Compound & Space group & Functional & Unit cell volume (hexagonal axes, 42 atoms) [Å³] \\
\hline
Zn$_4$Hg$_3$Se$_3$Te$_4$ & R3m & Stillinger-Weber (force field) & 1165 \\